Simulation summary

formula; space group; theory; result
LaPdZn₂; Cmcm; r²SCAN; "Zn 3d orbital occupancy per atom 10; occupied Zn 3d band centre relative to EF -7.30 eV"
rhombohedral Ni3Se2; R32; r²SCAN; "Ni 3d orbital occupancy per atom 8.9; occupied Ni 3d band centre relative to EF -1.95 eV; Se 4p orbital occupancy per atom 4.5; occupied Se 4p band centre relative to EF -5.21 eV"
YAgAl₄Ge₂; R3̄m; r²SCAN; "Y 4d orbital occupancy per atom 2.0; occupied Y 4d band centre relative to EF -3.08 eV; Ag 4d orbital occupancy per atom 9.6; occupied Ag 4d band centre relative to EF -7.06 eV; Al 3p orbital occupancy per atom 2.1; occupied Al 3p band centre relative to EF -4.35 eV"
RbCeMgBr₆; P3̄1c; r²SCAN+U; "Rb 4p orbital occupancy per atom 6.0; centre of gravity of the occupied Rb 4p states with respect to the top of the valence band -10.31 eV; Ce 5d orbital occupancy per atom 1.6; Ce 4f orbital occupancy per atom 1.2; centre of gravity of the occupied Ce 4f states with respect to the top of the valence band -0.13 eV; Br 4p orbital occupancy per atom 5.5"
Rb₂MnU₃O₁₂; R3̄m; r²SCAN+U; "U 5f orbital occupancy per atom 2.4; centre of gravity of the occupied U 5f states with respect to the top of the valence band -1.98 eV; O 2p orbital occupancy per atom 4.6; centre of gravity of the occupied O 2p states with respect to the top of the valence band -2.17 eV"
LaSc2Ir9; R-3m; r²SCAN; "La 5d orbital occupancy per atom 2.3; occupied La 5d band centre relative to EF -3.19 eV; La 4f orbital occupancy per atom 0.2; occupied La 4f band centre relative to EF -2.04 eV; Sc 3d orbital occupancy per atom 1.7; occupied Sc 3d band centre relative to EF -2.47 eV"
BaBS3; P1; r²SCAN+rVV10; "Ba 5p orbital occupancy per atom 6.0; centre of gravity of the occupied Ba 5p states with respect to the top of the valence band -12.57 eV; B 2p orbital occupancy per atom 2.3; S 3p orbital occupancy per atom 4.7; centre of gravity of the occupied S 3p states with respect to the top of the valence band -2.88 eV"
MnPd14Sb; P4/mmm; r²SCAN; "Sb 5p orbital occupancy per atom 3.0; occupied Sb 5p band centre relative to EF -5.00 eV"